Computed values

At the r2SCAN+rVV10 with HSE06 band edges level, Pna2_1 ZnGeN2(010) grown on Fm-3m HfO2(110) shows a valence offset (film less substrate) of 1.63 eV and a conduction offset (film less substrate) of -0.538 eV.
At the r2SCAN+rVV10 with HSE06 band edges level, I4/m Ga2Te5(101) grown on Fm-3m CdO(100) shows a valence offset (film less substrate) of 1.30 eV and a conduction offset (film less substrate) of 1.92 eV.
At the r2SCAN+rVV10 with HSE06 band edges level, Cmcm Gd3NbO7(010) on P-1 HfZrO4(001) [baddeleyite (001)] (remark: 4f levels left out) shows a valence offset (film less substrate) of 1.48 eV and a conduction offset (film less substrate) of 0.369 eV.
At the r2SCAN+rVV10 with HSE06 band edges level, Fm-3m PbS(100) grown on Fm-3m RbH(100) shows a valence offset (film less substrate) of 1.74 eV and a conduction offset (film less substrate) of -1.72 eV.
According to r2SCAN+rVV10 with HSE06 band edges, P-6m2 GaSe(0001) grown on Fm-3m CaF2(111) has a valence offset (film less substrate) of 3.92 eV and a conduction offset (film less substrate) of -3.79 eV.
At the r2SCAN+rVV10 with HSE06 band edges level, P4/nmm BiOI(001) grown on P2_1/c NdS2(100) (remark: 4f levels left out) shows a valence offset (film less substrate) of -1.54 eV and a conduction offset (film less substrate) of -0.544 eV.
According to r2SCAN+rVV10 with HSE06 band edges, F-43m BeTe(110) grown on P4mm PbTiO3(100) has a valence offset (film less substrate) of 1.41 eV and a conduction offset (film less substrate) of 0.936 eV.
At the r2SCAN+rVV10 with HSE06 band edges level, Fm-3m CaO(100) grown on I-42d AgInS2(110) shows a valence offset (film less substrate) of -1.15 eV and a conduction offset (film less substrate) of 2.71 eV.
According to r2SCAN+rVV10 with HSE06 band edges, Fm-3m SrTe(100) grown on R-3m KNdTe2(10-14) (remark: 4f levels left out) has a valence offset (film less substrate) of -0.151 eV and a conduction offset (film less substrate) of 0.458 eV.
At the r2SCAN+rVV10 with HSE06 band edges level, Pnma BaCu2Se2(100) grown on Immm LiC(011) shows a valence offset (film less substrate) of 2.27 eV and a conduction offset (film less substrate) of -0.69 eV.
At the r2SCAN+rVV10 with HSE06 band edges level, I-43d Bi4Ge3O12(100) grown on P2_1/c TaON(100) shows a valence offset (film less substrate) of -0.550 eV.
According to r2SCAN+rVV10 with HSE06 band edges, F-43m CuI(110) grown on Pnma GeS(001) has a valence offset (film less substrate) of -0.213 eV and a conduction offset (film less substrate) of 0.654 eV.
At the r2SCAN+rVV10 with HSE06 band edges level, Cm InGa3N4(010) [wurtzite (11-20)] grown on R-3m SrCN2(01-12) shows a valence offset (film less substrate) of 0.66 eV and a conduction offset (film less substrate) of -1.56 eV.
At the r2SCAN+rVV10 with HSE06 band edges level, I-4 ZnAl2Te4(001) grown on Pm-3m BaSnO3(100), lattice match 2 shows a valence offset (film less substrate) of 2.39 eV and a conduction offset (film less substrate) of 2.00 eV.
At the r2SCAN+rVV10 with HSE06 band edges level, P42/mnm MgSb2O6(100) on P63/mmc BaAgSb(10-10) shows a valence offset (film less substrate) of -3.23 eV and a conduction offset (film less substrate) of -0.31 eV.
At the r2SCAN+rVV10 with HSE06 band edges level, F-43m BeS(110) grown on P4_2/mnm GeO2(100) shows a valence offset (film less substrate) of 2.32 eV and a conduction offset (film less substrate) of 2.65 eV.